Computed values

diantimony trisulfide (space group C2/m, monoclinic), Sb antisite on the S site, 4i site at (0.13, 0, 1.07), under the growth conditions most favorable for the defect / r2SCAN+rVV10 with HSE06 band edges (remark: further charges may be stable) / formation energy with Fermi level in mid gap: 0.85 eV
luzonite Ga3AlAs4 (space group P-43m, cubic), As antisite on the Ga site, optimal growth conditions for forming the defect / r2SCAN with HSE06 band edges (remark: further charges may be stable) / formation energy with Fermi level in mid gap: 1.58 eV
octalithium plumbate (space group R-3, rhombohedral), Pb antisite on the Li site, 6c site (0, 0, 0.35), most favorable growth conditions for this defect / r2SCAN with HSE06 band edges (remark: further charges may be stable) / formation energy with Fermi level in mid gap: 1.92 eV
CsRbPtH2 (space group R3m, rhombohedral), H vacancy, Wyck. 3a, frac. coords. 0 0 0.83, most defect-favoring growth limit / r2SCAN+rVV10 with HSE06 band edges / formation energy with Fermi level in mid gap: 0.83 eV
strontium hexafluorozirconate (space group Cmme, orthorhombic), H in an interstitial position, optimal growth conditions for forming the defect / r2SCAN with HSE06 band edges / formation energy with Fermi level in mid gap: 0.76 eV
β-PbO (space group Pbcm), interstitial Pb, in the growth that favours it most / r2SCAN+rVV10 with HSE06 band edges (remark: further charges may be stable) / formation energy with Fermi level in mid gap: 2.61 eV
Mg2SnSiAs4 (space group I-4, tetragonal), P replacing Si, optimal growth conditions for forming the defect / r2SCAN+rVV10 with HSE06 band edges / formation energy with Fermi level in mid gap: 1.25 eV
Hf2ON2 (space group I4/mmm), F on O's site, in the growth that favours it most / r2SCAN with HSE06 band edges / formation energy with Fermi level in mid gap: 0.13 eV
Ba4MgSi2N6 (space group Fddd, orthorhombic), Al replacing Mg, optimal growth conditions for forming the defect / r2SCAN with HSE06 band edges / formation energy with Fermi level in mid gap: 0.49 eV
Ag2CdSiS4 (space group Pmn21), F on S's site, site 2a at 0 0.39 0.87, in the growth that favours it most / r2SCAN with HSE06 band edges / formation energy with Fermi level in mid gap: 1.14 eV
diyttrium tritelluride (space group R-3m, rhombohedral), Zr replacing Y, optimal growth conditions for forming the defect / r2SCAN+rVV10 with HSE06 band edges (remark: further charges may be stable) / formation energy with Fermi level in mid gap: 0.52 eV
Ca2ZnN2 (space group I4/mmm, tetragonal), Ca vacancy, optimal growth conditions for forming the defect / r2SCAN with HSE06 band edges (remark: further charges may be stable) / formation energy with Fermi level in mid gap: 4.22 eV
w-boron nitride, B antisite on the N site, optimal growth conditions for forming the defect / r2SCAN with HSE06 band edges / formation energy with Fermi level in mid gap: 4.62 eV
Ba2BiSbO6 (space group C2/m), Bi vacancy, in the growth that favours it most / r2SCAN with HSE06 band edges / formation energy with Fermi level in mid gap: -0.46 eV
SrCuAs (space group P63/mmc, hexagonal), Li replacing Sr, optimal growth conditions for forming the defect / r2SCAN with HSE06 band edges / formation energy with Fermi level in mid gap: 0.03 eV
Be2GeSiP4 (space group I-4, tetragonal), Al replacing Be, 2c site (0, 0.5, 0.25), most favorable growth conditions for this defect / r2SCAN with HSE06 band edges / formation energy with Fermi level in mid gap: 0.13 eV